Crystal	Space group	Functional	Result
Pt5Rh	No. 12	HSE03	average DOS within approximately ±0.2 eV of the Fermi level 1.407 states/eV per atom
Ag2CdGeSe2S2	C2	r²SCAN+rVV10	lowest antisite pair formation energy 0.15 eV
MgMn3Se4	No. 31	r²SCAN+rVV10	Pugh's ratio B/G 3.79; longitudinal sound velocity v_L 4.16 km/s; speed of sound (transverse waves) 1.84 km/s; mean sound velocity v_m 2.07 km/s; characteristic Debye temperature Θ 211 K; minimum lattice thermal conductivity 0.51 W/mK
K2Mo6O24SrTh2	No. 2	r²SCAN	hole effective mass m_h* at 5° from [010] 25 m_0